| crystal | space group | theory | result | lab value |
|---|---|---|---|---|
| Sb₆O₅F₈ | P1, No. 1 | r2SCAN+rVV10 | energy above the hull (EAH) 56 meV atom⁻¹; atomization energy per atom 4.02 eV per atom; theoretical density 4.98 g/cm³; formation energy with SOC -1.999 eV per atom | - |
| UBa₂Tl₃Te₆ | C2/m, No. 12 | r2SCAN+rVV10 | energy above the hull (EAH) 28 meV atom⁻¹; atomization energy per atom 3.79 eV per atom; theoretical density 6.74 g/cm³; formation energy with SOC -1.053 eV per atom | - |
| selenium monosulfide | P2₁2₁2₁, No. 19 | r2SCAN+rVV10 | energy above the hull (EAH) 56 meV atom⁻¹; atomization energy per atom 2.83 eV per atom; theoretical density 3.52 g/cm³ | SeS (phase not stated): density = 3.2 g/cm³ |
| NaLiZn2H6 | C2/c | r2SCAN | energy above the hull (EAH) 30 meV atom⁻¹; atomization energy per atom 2.11 eV per atom; theoretical density 2.37 g/cm³ | - |